First-principles data

Formula	Space group	Functional	Remark	Result
RuPdNi$_{2}$Ge$_{4}$ (ruthenium palladium nickel germanide)	#6	r2SCAN	-	conventional cell volume (Z = 1) 115.5 Å³
KCr$_{2}$F$_{7}$ (potassium chromium fluoride)	#65	r2SCAN	not the ground state	unit cell volume (Z = 2) 256.3 Å³
Pd-Ga-Sn compound PdGa$_{2}$Sn	#11	r2SCAN	-	unit cell volume (8 atoms) 149.1 Å³
Sc$_{2}$Ti$_{2}$O$_{7}$ (scandium titanium oxide)	#227	r2SCAN	-	conventional cell volume (88 atoms) 939.8 Å³
Cs5CoSO2	P4/mmm	LDA+U	-	conventional cell volume 291.6 Å³; number of formula units Z 1
Ni$_{2}$Cu$_{2}$TeO$_{6}$	#12	r2SCAN+U	-	volume of the conventional unit cell (22 atoms) 277.0 Å³
Mg-Ni-Rh compound Mg$_{4}$NiRh	#10	HISS	-	unit cell volume (Z = 1) 101.2 Å³
Mg-Rh-In compound Mg$_{4}$Rh$_{5}$In	#166	r2SCAN	-	volume of the conventional unit cell (hexagonal axes, Z = 3) 453.0 Å³; volume per atom 15.10 Å³
PbTiO3	P4/mbm	PBE	-	unit-cell volume 125.0 Å³; number of atoms in the cell 10; volume per atom 12.50 Å³
SnGe$_{2}$Se$_{3}$	#164	MACE-MPA-0 (machine-learned potential)	-	unit cell volume (Z = 1) 145.2 Å³; volume per atom 24.21 Å³
MgSc$_{3}$N (magnesium scandium nitride)	#65	PBEsol	-	volume of the conventional unit cell 363.7 Å³; number of formula units Z 4
alpha-quartz GeO2	P3121	MACE-MPA-0 (machine-learned potential)	-	unit cell volume (Z = 3) 129.3 Å³